DFT results

DFT (PBE) gives LiY2B6 (P4/mbm) a unit cell volume of 194.0 Å³, a number of formula units Z of 2 and a volume per atom of 10.78 Å³. GFN1-xTB (tight binding) gives Ge (P43212) a unit cell volume of 268.4 Å³ and a number of atoms in the cell of 12.